{"compound": "monoclinic InIr2Sr2", "space_group": "C2/c", "system": "Ir-193 Moessbauer spectrometry", "method": "DFT-r2SCAN", "chemical isomer shift of Ir relative to iridium metal [mm/s]": 1.44}
{"compound": "orthorhombic In9Ir4Sc11", "space_group": "Cmmm", "system": "Ir-193 Moessbauer spectrometry", "method": "DFT-r2SCAN", "chemical isomer shift of Ir relative to iridium metal [mm/s]": 1.39}
{"compound": "tetragonal CuIrSc2", "space_group": "P4/mmm", "system": "Ir-193 Moessbauer spectrometry", "method": "DFT-r2SCAN", "chemical isomer shift of Ir relative to iridium metal [mm/s]": 1.41}
{"compound": "cubic IrInBa2O6", "space_group": "Fm-3m", "system": "Ir-193 Moessbauer spectrometry", "method": "DFT-r2SCAN", "chemical isomer shift of Ir relative to iridium metal [mm/s]": -0.35, "Ir quadrupole splitting [mm/s]": 0.00}